First-principles data

Q: What does r²SCAN+SOC give for monoclinic Ta₂V₄CN₂ (#5)?
A: The mean atomic volume is 12 Å³/atom.

Task: estimate the DFT-r2SCAN result for hexagonal CeZnIn (#194).
Answer: mean atomic volume 25 Å³/atom

Task: estimate the DFT-r2SCAN result for orthorhombic La₆Zn₂O₆Te₂Se₃ (#44).
Answer: magnetic moment per atom 0.0 μB/atom

Q: What does DFT-r2SCAN give for tetragonal Ag₂PdAl (#129)?
A: The formation enthalpy is -0.3 eV per atom.

Q: What does r²SCAN with HSE06 band edges give for substitutional Ce on the La site in rhombohedral La₆MoO₁₂ (#148) (at the allowed chemical potentials that minimize its formation energy) (remark: further charges may be stable)?
A: The formation energy E_f of the defect with charge +1 for a Fermi level at the top of the valence band is -2.56 eV.

Q: What does r²SCAN+rVV10 give for monoclinic CaSn₃S₄ (#6) (remark: without LO-TO splitting)?
A: The ω_max(Γ) is 282 cm-1.

Task: estimate the r²SCAN+D3(BJ) result for a freestanding sheet of hexagonal InGaSeTe (#186) (N = 3 layers).
Answer: cleaving energy 0.3 J/m²

Task: estimate the r²SCAN with spin–orbit coupling result for hexagonal LaVSn₃ (#194).
Answer: orbital contribution to the V magnetic moment with spins oriented along the c axis -0.016 μ_B and local orbital moment on V for spin quantisation along the a axis -0.035 μ_B

Q: What does DFT-PBEsol give for tetragonal YAsTe (#129) (P = 1.5 GPa)?
A: The mean atomic volume is 24 Å³/atom.

Task: estimate the MACE-MPA-0 (machine-learned potential) result for rhombohedral Li₂CdSnBr₆ (#146) (-1.5% equibiaxial strain in (101̄0)).
Answer: mean atomic volume 28 Å³/atom

Q: What does DFT-r2SCAN give for rhombohedral BaAuZn₂ (#160)?
A: The interband ε2 at 0.5 eV is 54, the interband ε2 at 0.75 eV is 42, the interband ε2 at 1 eV is 24, the interband ε2 at 1.25 eV is 15, the interband ε2 at 1.5 eV is 11 and the interband ε2 at 2 eV is 9.0.

Task: estimate the r²SCAN with HSE06 band edges result for substitutional Ni on the Ga site in orthorhombic CaGa₂S₄ (#70) (32h site at (0.12, 0.26, 0.75)).
Answer: ZPL of the conduction-band-to-defect transition (initial charge state 0) 2.67 eV, structural relaxation energy after a defect of charge 0 captures an electron 0.47 eV, avg. phonon energy (e⁻ capture at q = 0) 31 meV, lower bound to the Huang-Rhys S factor for electron capture at a centre in charge state 0 15.4, classical CC-diagram barrier to nonradiative electron trapping by a defect of charge 0 2.53 eV and luminescence band maximum for radiative capture of an electron by the defect with charge 0 2.19 eV

Task: estimate the DFT-r2SCAN result for tetragonal Ti₄VFe₅ (#123) (remark: metallic, and in good metals electrons carry most of the heat).
Answer: Pugh ratio (K/G) 1.22, vl 5.34 km s⁻¹, transverse sound velocity 3.34 km s⁻¹, mean sound velocity vm 3.68 km s⁻¹, Debye temperature θD 462 K and minimal lattice thermal conductivity (k_min) 1.2 W/m-K

Q: What does DFT-r2SCAN give for rhombohedral SrNi₂Ir (#160)?
A: The theoretical band gap is 0.0 eV.

Q: What does r²SCAN+rVV10 and r²SCAN give for monoclinic C₃H₁₂Li₂N₆O₇S (#15)?
A: The dimensionless Fröhlich coupling strength for electrons is 4.88, the electron polaron binding energy is 306 meV and the ⟨ħω_LO⟩ is 59 meV.

Task: estimate the r²SCAN+rVV10 result for 1L InSe on a Pb(111) electrode.
Answer: work of adhesion W_adh for rigid separation 0.352 J/m², interfacial separation d_int 3.324 angstrom, contact work function 3.791 eV and sheet-induced vacuum level shift 0.388 eV

Q: What does DFT-r2SCAN give for monoclinic Pb₂NbO₂(SeO₃)₂Cl (#4)?
A: The NN Se–O separation is 1.67 angstrom, the NN Nb–O separation is 1.78 angstrom, the NN Pb–O separation is 2.50 angstrom and the NN Pb–Cl separation is 2.89 angstrom.

Q: What does DFT-r2SCAN give for monoclinic Rh₃IrPt₄ (#12)?
A: The Rh 4d partial density of states at the Fermi level per eV per Rh atom is 1.67, the Ir 5d partial density of states at the Fermi level per eV per Ir atom is 1.31 and the Pt 5d partial density of states at the Fermi level per eV per Pt atom is 1.32.

Task: estimate the DFT-PBEsol result for monoclinic TaCr₂S₆ (#12) (remark: doubtful: it includes the strain energy of another functional's geometry).
Answer: formation enthalpy -0.9 eV per atom

Task: estimate the DFT-HSE06 result for monoclinic Cs₄ZnGa₂SnTe₈ (#3).
Answer: theoretical band gap 2.0 eV

Task: estimate the r²SCAN+U result for monoclinic Na₂CoPt₂O₆ (#12).
Answer: volume magnetization μ0M 0.26 T

Task: estimate the DFT-HSE06 result for monoclinic PdTeO₃ (#11).
Answer: theoretical band gap 2.0 eV

Task: estimate the DFT (LDA) result for hexagonal BaBi (#187) (remark: without LO-TO splitting).
Answer: ω_max(Γ) 105 cm-1

Task: estimate the DFT-r2SCAN result for monoclinic MnNb₃O₆ (#12).
Answer: NN Nb–O separation 2.00 angstrom and NN Mn–O separation 2.22 angstrom

Q: What does r²SCAN+rVV10 give for tetragonal KHCl₂ (#140)?
A: The density-of-states mass of conduction electrons is 0.43 m_0, the conduction-band effective DOS at 300 K is 7e+18 per cm³, the energy distance from the lowest conduction band to the next is 1.19 eV, the effective mass of holes is 1.6 m_0, the mh* (DOS) is 8.1 m_0 and the effective density of states at the valence band edge at 300 K is 5.8e+20 per cm³.

Task: estimate the r²SCAN+rVV10, from the optical spectrum result for monoclinic In₃Ta₂O₆ (#12).
Answer: intraband plasma energy ħω_p 5.37 eV

Q: What does DFT-PBEsol give for Al2ZrTi (P4mm)?
A: The direction-averaged resistivity scaling figure of merit (ρ0λ) is 11.75 10⁻¹⁶ Ω m², the in-plane ρλ product is 9.667 10⁻¹⁶ Ω m², the product of resistivity and electron mean free path along the c direction is 20.68 10⁻¹⁶ Ω m², the Poisson's ratio νH in the Hill approximation is 0.343, the longitudinal wave speed cL in a polycrystal is 5.825 km s⁻¹ and the transverse acoustic velocity vT in polycrystalline form is 2.846 km s⁻¹.

Task: estimate the DFT-r2SCAN result for a neutral Se-on-Sb antisite defect (next to 1 Se and 5 Te) in a sheet of BiSbTe₂Se (20-atom supercell).
Answer: thickness between the outermost atoms 7.633 angstrom, average outward displacement of the defect's nearest neighbors 0.098 angstrom and displacement d_max of the most displaced host atom 0.751 angstrom

Q: What does DFT-r2SCAN give for cubic Zr₃Ta₃N(111) (#227) (outermost layer 3 Ta, subsurface 3 Zr)?
A: The work function Φ is 4.0 eV.

Task: estimate the DFT-r2SCAN result for La6PdSn2 (P-62m) (remark: metallic, and in good metals electrons carry most of the heat).
Answer: Pugh ratio (K/G) 2.35, vl 3.27 km s⁻¹, transverse sound velocity 1.71 km s⁻¹, mean sound velocity vm 1.91 km s⁻¹, Debye temperature θD 178 K and minimal lattice thermal conductivity (k_min) 0.37 W/m-K

Q: What does DFT-r2SCAN give for Ca2Ni3Ir (R-3m)?
A: The Ni–Ni nearest-neighbor distance is 2.54 angstrom, the NN Ni–Ir separation is 2.56 angstrom and the NN Ca–Ir separation is 2.98 angstrom.

Q: What does the study of adsorption in HSE06+D4 (starting from r²SCAN's structures) give for AlB2-type TaB₂(101̄1)?
A: The oxygen adsorption energy E_ads at the HSE06-D4 level is -1.40 eV.